DFT results

| crystal | symmetry | system | method | cleavage energy [J/m2] |
|---|---|---|---|---|
| NbSnS4 | #12 | 2D sheet, 2 layers | r²SCAN+D3(BJ) | 0.37 |
| HfNAt | #59 | 2D sheet, 1 layer | HSE06+D3 | 0.19 |
| SnGeSe3 | #14 | 2D sheet, 1 layer | rVV10 | 0.46 |
| Sn3Se3S | #11 | 2D sheet, 1 layer | rVV10 | 0.62 |